Simulation summary

formula	space group	case	theory	remark	result	measured
Fm-3m Cs2SnCl6(111) on P63mc InN(0001)A	-	-	r2SCAN+rVV10	-	work of separation 0.719 J/m²; shortest distance across 1.76 Å	-
Nb<sub>3</sub>Mo<sub>3</sub>TlIn<sub>2</sub>B<sub>6</sub>	Immm	-	r2SCAN+rVV10	-	calculated band gap 0.0 eV	-
La<sub>3</sub>CTe	Pm-3m	-	r2SCAN+rVV10	-	shear modulus 38 GPa; Young's modulus 96 GPa	-
CaAgMgF6	P42nm	-	r2SCAN shifted to the HSE06 gap	-	calculated onset above band gap 0.00 eV; onset of direct absorption at 10 per μm 3.24 eV; direct absorption at 589 nm 0.00 per μm; efficiency of an ideal solar cell 0.5 μm thick by direct absorption 3.4 %	-
K<sub>4</sub>PtAs<sub>2</sub>	R-3m	at 300 K	r2SCAN+rVV10	-	lattice thermal conductivity (a) 0.98 W/(m K); lattice thermal conductivity (b) 0.98 W/(m K); lattice thermal conductivity (c) 0.82 W/(m K)	-
AgI	F-43m	-	PBE0	-	energy of formation -0.4 eV/atom	formation enthalpy = -14.91 kcal/mol (zinc blende (γ))
TiPd<sub>7</sub>	I4/mmm	+2.4% biaxial strain in the (100) plane	DFT (PBEsol)	-	density of states within about 0.2 eV of the Fermi level 0.793 states/eV per atom; energy relative to the unstrained cell 9.130 meV/atom; mean in-plane stress, positive in tension 4.234 GPa	-
NaV<sub>2</sub>O<sub>4</sub>	C2/c	-	r2SCAN+U	-	energy above hull 37 meV/atom; density 3.77 g/cm³	-
Sr<sub>2</sub>CuGa<sub>3</sub>	Pmm2	-	DFT (PBEsol)	-	volume 24 Å³/atom	-
LiFeAs2O7	C2	-	r2SCAN+U	without LO-TO splitting	top optical phonon 922 cm-1	-
Fe4RhIr	C2/m	-	DFT (r2SCAN)	-	field gradient Vzz (Rh) 1.35 ×10²¹ V/m²	-
Al<sub>8</sub>PAs<sub>7</sub>	R3	neutral P interstitial, 64-atom cell	hybrid DFT (HSE06)	-	calculated widest gap near the Fermi level 0.722 eV; calculated gap between filled and empty levels 0.722 eV; net spin moment of the cell 1 μB; largest spin moment on one atom 0.194 μB	-
cubic CaF<sub>2</sub>	-	Ca vacancy complexed with interstitial H	hybrid DFT (HSE06)	v_Ca–H_i(-3) may not be converged; shallow levels aren't counted	lowest stable charge -3 e	-
RuSe2	Pa-3	I on Se's site, in the growth that favours it most	r2SCAN with HSE06 band edges	-	formation energy with Fermi level at valence band top (charge +1) 0.82 eV; formation energy with Fermi level at valence band top (charge 0) 2.07 eV	-
AgBi<sub>4</sub>F<sub>13</sub>	I-4	Bi vacancy, in the growth that favours it most	r2SCAN with HSE06 band edges	further charges may be stable	formation energy with Fermi level at valence band top (charge -2) 3.14 eV; formation energy with Fermi level at valence band top (charge -3) 4.99 eV	-
C<sub>4</sub>H<sub>6</sub>CuN<sub>8</sub>	P2<sub>1</sub>/c	-	r2SCAN+rVV10 shifted to the HSE06 gap	-	onset of direct absorption at 1 per μm 4.10 eV; calculated onset above band gap 0.24 eV; onset of direct absorption at 10 per μm 4.51 eV; direct absorption at 589 nm 0.00 per μm; efficiency of an ideal solar cell 0.5 μm thick by direct absorption 0.0 %	-